Task: estimate the WC result for the Ni-Hf-Ti compound Ni9Hf7Ti2 (space group Cm).
Answer: computed band-gap energy 0.00 eV

Q: What does r2SCAN give for the Ti-W compound TiW7 (space group P4/mmm)?
A: The electronic density of states near the Fermi level (within about 0.2 eV) is 0.364 states/eV per atom.

Task: estimate the r2SCAN result for the Sr-Mg-Zn compound Sr3Mg9Zn2 (space group Immm).
Answer: volume 27.6 Å³/atom

Q: What does r2SCAN+rVV10 give for ordered GeTe0.75Se0.25 (space group R3m) (at a temperature of 300 K)?
A: The median MFP of heat-carrying phonons is 8.8 nm, the κ-weighted median phonon speed is 1.5 km/s and the median relaxation time of heat-carrying phonons is 6.0 ps.

Q: What does HSE06 give for the sodium lithium calcium bromide NaLiCaBr4 (space group Imma)?
A: The computed smallest direct gap is 5.78 eV, the computed band gap with SOC is 5.65 eV and the computed E_g^dir (with SOC) is 5.65 eV.

Q: What does r2SCAN+rVV10 with HSE06 band edges give for F on O's site in C12H6Li2O4 (space group P21/c) (site 4e at 0.1 0.67 0.57) (remark: further charges may be stable)?
A: The zero-phonon line energy E_ZPL for capture of a hole by the defect with charge 0 is 1.80 eV, the lattice reorganization energy λ (h⁺ capture, initial q = 0) is 0.40 eV, the mean energy of the phonons coupled to hole capture by a centre of charge 0 is 135 meV, the lower bound to the Huang-Rhys S factor for hole capture at a centre in charge state 0 is 3.0, the classical energy barrier for hole capture by multiphonon emission at charge 0 is 1.22 eV and the peak emission energy E_em for hole capture at charge 0 (if radiative) is 1.40 eV.

Task: estimate the r2SCAN+rVV10 result for the rubidium thallium rhodium chloride RbTlRhCl6 (space group P312).
Answer: energy above hull (E_hull) 107 meV atom⁻¹, cohesive energy 3.08 eV atom⁻¹, crystal density 3.64 g/cm3 and E_form (SOC) -1.193 eV atom⁻¹

Q: What does r2SCAN give for the Zr-Ni-Zn compound ZrNi9Zn2 (space group P4/mmm)?
A: The average Bader volume of Zr is 11.8 Å³, the average Bader volume of Ni is 11.8 Å³ and the average Bader volume of Zn is 10.6 Å³.